| formula | symmetry | method | computed band gap [eV] |
|---|---|---|---|
| Sr4SbPBr2 | I-4m2 | DD-PBE0 | 2.11 |